Within a learned potential (on structures that it relaxed and DFT didn't), Gd4Fe3O12 (P-1) (ion: Cu, by: interstitial, directions: 1) is found to have a MLIP migration barrier of interstitial Cu along the lowest-energy path of 4.62 eV.